First-principles data

| Crystal | Symmetry | Method | Result |
|---|---|---|---|
| KZn(HPO₄)(H₂PO₄)·H₂O | P-1 | r2SCAN | ΔE_hull 0.0 meV/atom; crystal binding energy relative to isolated atoms 4.38 eV per atom; density 2.59 g/cm^3 |
| Gd₄N₂Se₂S | C2/m | r2SCAN | ΔE_hull 0.0 meV/atom; crystal binding energy relative to isolated atoms 5.84 eV per atom; density 6.81 g/cm^3 |
| SrNp4O12 | C2/m | r2SCAN+U | ΔE_hull 74 meV/atom; density 6.98 g/cm^3 |